Calculated properties

r2SCAN predicts that Ca₂Pd₆As₅ (space group No. 139) has a unit cell volume (Z = 2) of 478.7 Å³.

r2SCAN gives LuCuO₂ (space group No. 166) a conventional cell volume (hexagonal axes, 12 atoms) of 173.6 Å³.

PBE predicts that LaCo₄Mn₃O₁₂ (space group No. 204) has a volume of the unit cell of 384.0 Å³ and a number of formula units Z of 2.

r2SCAN predicts that LiLuCl₄ (space group No. 13) has a cell volume V (12 atoms) of 289.1 Å³.

HSE06 predicts that HgIn₂Se₄ (space group No. 111) has a cell volume V (7 atoms) of 206.9 Å³.

rMS-RPBEl gives NbW (space group No. 65) a unit cell volume (Z = 2) of 66.48 Å³.

PBE gives Gd₂CuZn (space group No. 225) a cell volume V of 362.7 Å³ and a number of atoms in the cell of 16.

r2SCAN predicts that Pd₂AuCuSn₄ (space group No. 164) has a cell volume of 162.4 Å³ and a number of atoms in the cell of 8.

r2SCAN gives Y2RhSi3 (space group Fmmm) a unit-cell volume of 925.0 Å³, a number of formula units Z of 8 and a volume per atom of 19.27 Å³.

MACE-MPA-0 (machine-learned potential) predicts that La3Ga (space group Pm-3m) has a unit cell volume (4 atoms) of 120.1 Å³.

PBE predicts that BaFeCu₉As₄ (space group No. 12) has a unit cell volume (60 atoms) of 951.0 Å³.

HSE06 predicts that AgBi₄Cu₃W₈O₃₂ (space group No. 2) has a unit cell volume (Z = 1) of 651.4 Å³.

PBEsol gives PbO (space group No. 225) a unit cell volume of 138.9 Å³, a number of formula units Z of 4 and a volume per atom of 17.37 Å³.

r2SCAN gives orthorhombic perovskite CdHfO₃ a unit cell volume of 248.8 Å³, a number of formula units Z of 4 and a volume per atom of 12.44 Å³.

r2SCAN gives Na₂CdO₂ (space group No. 137) a conventional cell volume (Z = 2) of 150.1 Å³.

PBEsol predicts that MgCd₂ZnS₂O₂ (space group No. 6) has a unit-cell volume of 141.9 Å³ and a number of formula units Z of 1.

SevenNet-0+D3(BJ) (machine-learned potential) predicts that monoclinic GaTe (space group No. 12) has a volume of the conventional unit cell (Z = 12) of 712.5 Å³.

r2SCAN predicts that In2GeS4 (space group Pnma) has a volume of the unit cell of 634.8 Å³, a number of formula units Z of 4 and a volume per atom of 22.67 Å³.

SevenNet-0 (machine-learned potential) predicts that Fe₆GeGa (space group No. 187) has a cell volume V (8 atoms) of 96.40 Å³.

r2SCAN predicts that RhIrP (space group No. 131) has a cell volume V of 84.42 Å³, a number of formula units Z of 2 and a volume per atom of 14.07 Å³.

r2SCAN gives Na₂MgIn₄ (space group No. 139) a unit-cell volume of 350.6 Å³ and a number of formula units Z of 2.

r2SCAN gives Li₂HfN₂ (space group No. 194) a volume of the unit cell (Z = 2) of 98.90 Å³.

vdW-DF-cx gives GeAs (space group C2/m) a unit cell volume of 545.5 Å³, a number of atoms in the cell of 24 and a volume per atom of 22.73 Å³.

r2SCAN predicts that Mo (space group No. 229) has a cell volume of 31.28 Å³ and a number of atoms in the cell of 2.

HSE12 gives Pb₃ZnSTe₂Se (space group No. 6) a unit-cell volume (8 atoms) of 248.6 Å³ and a volume per atom of 31.07 Å³.

r2SCAN+rVV10 predicts that La₃AlCl₂ (space group No. 123) has a unit cell volume (Z = 1) of 213.9 Å³.

vdW-DF-cx predicts that CoTiO3 (space group R-3) has a unit cell volume (hexagonal axes) of 300.0 Å³ and a number of formula units Z of 6.

PBEsol gives SrPtZn (space group No. 62) a volume of the conventional unit cell (12 atoms) of 253.5 Å³.

r2SCAN gives Ag3GaSiO5 (space group P1) a cell volume (Z = 1) of 145.5 Å³ and a volume per atom of 14.55 Å³.

RPBE predicts that CdHgS₂ (space group No. 115) has a unit cell volume of 110.9 Å³, a number of formula units Z of 1 and a volume per atom of 27.72 Å³.

PBEsol gives Y₂FeAu (space group No. 123) a volume of the unit cell of 81.08 Å³ and a number of formula units Z of 1.

r2SCAN0 gives CsBe2Cl5 (space group C2) a volume of the unit cell (16 atoms) of 408.4 Å³ and a volume per atom of 25.52 Å³.